Calculated properties

According to DFT (PBEsol), Zr2CoRuSi2 (C2/m) has a heat of formation of -0.9 eV atom⁻¹.

At the MACE-MPA-0 (machine-learned potential) level, Hf2CoPt (P21/m) shows a heat of formation of -0.8 eV atom⁻¹.

According to r²SCAN+rVV10, C8H6N2 (P212121) has a heat of formation of 0.0 eV atom⁻¹.

According to LAK, ScCu2 (I4/mmm) has a heat of formation of -0.2 eV atom⁻¹.

According to vdW-DF2, Ca2Zn3O5 (R-3m) (remark: doubtful: it includes the strain energy of another functional's geometry) has a heat of formation of -2.2 eV atom⁻¹.

At the r²SCAN+rVV10 level, Pd5BiSe2 (I4/mmm) shows a heat of formation of -0.3 eV atom⁻¹.

According to DFT (r2SCAN), CsCu2Cl2I (P21/m) has a heat of formation of -1.1 eV atom⁻¹.

At the DFT (r2SCAN) level, AgCuHgSnS4 (I-4) shows a heat of formation of -0.4 eV atom⁻¹.

According to DFT (r2SCAN), Sr8ZnGa2 (C2/m) has a heat of formation of -0.2 eV atom⁻¹.

At the DFT (PBEsol) level, SnGe5S2Te4 (Cm) shows a heat of formation of -0.2 eV atom⁻¹.

According to DFT (r2SCAN), IrNiGe4 (P4/mmm) has a heat of formation of -0.2 eV atom⁻¹.

According to DFT (r2SCAN), La2Ga3 (Cmcm) has a heat of formation of -0.8 eV atom⁻¹.

According to PET-OMAD-S (machine-learned potential), Y3In3ZrTe8 (R-3m) has a heat of formation of -0.9 eV atom⁻¹.

According to DFT (PBEsol), Mn6Al2O (P-3m1) has a heat of formation of -0.3 eV atom⁻¹.

At the DFT (r2SCAN) level, La3Mg2Ga (P-3m1) shows a heat of formation of -0.3 eV atom⁻¹.

According to DFT (LDA), ScHfAl4 (F-43m) (remark: doubtful: it includes the strain energy of another functional's geometry) has a heat of formation of -0.5 eV atom⁻¹.

At the r²SCAN+rVV10 level, Cu2MnAlTe4 (I-42m) shows a heat of formation of -0.3 eV atom⁻¹.

At the DFT (PBEsol) level, HfTi2Ru3Fe3Ge3 (Imm2) shows a heat of formation of -0.6 eV atom⁻¹.

According to DFT (r2SCAN), Ti2NbV2B6 (Cmmm) has a heat of formation of -0.9 eV atom⁻¹.

At the DFT (r2SCAN) level, Y2Cu2B2CN (P4mm) shows a heat of formation of -0.7 eV atom⁻¹.

At the DFT (r2SCAN) level, CoGeTe (Pbca) shows a heat of formation of -0.1 eV atom⁻¹.

According to DFT (PBEsol), Zr4CoPt3Ge4 (Pm) has a heat of formation of -1.0 eV atom⁻¹.

According to DFT (r2SCAN), AgZn2AlTe4 (I-42m) has a heat of formation of -0.5 eV atom⁻¹.

According to DFT (r2SCAN), a random alloy of Ta0.25Ho0.75B2 (P6/mmm) has a heat of formation of -0.7 eV atom⁻¹.

According to r²SCAN+U, Rb3CeF6 (P21/c) has a heat of formation of -3.5 eV atom⁻¹.

According to DFT (r2SCAN), TaMn3Ni12 (P4/mmm) has a heat of formation of -0.2 eV atom⁻¹.

According to r²SCAN+rVV10, C8H13CdCl2N5O4 (P-1) has a heat of formation of -0.5 eV atom⁻¹.

According to DFT (r2SCAN), NiIr2 (P-3m1) has a heat of formation of 0.0 eV atom⁻¹.

At the hybrid DFT (HSE06) level, Pb3P4 (P-43m) shows a heat of formation of 0.4 eV atom⁻¹.

At the optB86b-vdW level, Rb2TeBr4I2 (C2/m) (remark: doubtful: it includes the strain energy of another functional's geometry) shows a heat of formation of -1.3 eV atom⁻¹.

According to r²SCAN+U, AlV2O4 (Imma) has a heat of formation of -2.7 eV atom⁻¹.

According to DFT (r2SCAN), Sr2BiAlO6 (I4/m) has a heat of formation of -2.5 eV atom⁻¹.